Ruddlesden–Popper Cs2PbBr4
functional: AFQMC on cohesion (with the RPA's size correction)
cohesive energy by AFQMC: 3.12 eV per atom
share of the cohesive energy that comes from correlation: 32.6 %